We ran r2SCAN shifted to the HSE06 gap on PdRaO2 (space group No. 63) and found that its calculated offset of the absorption onset above the band gap is 0.35 eV, its lowest photon energy with direct absorption coefficient α_dir ≥ 10 μm⁻¹ is 3.88 eV, its linear absorption coefficient (direct transitions, 589 nm) is 0.00 per μm and its ideal solar conversion efficiency of a 0.5 micron thick PV cell without phonon-assisted absorption is 8.9 %.